r2SCAN predicts that VK2Br6 (space group Fm-3m) (alternating spin-up and spin-down (001) planes) (remark: doubtful: it includes the strain energy of another functional's geometry) has an energy relative to the ferromagnetic start of -126.7 meV per V atom.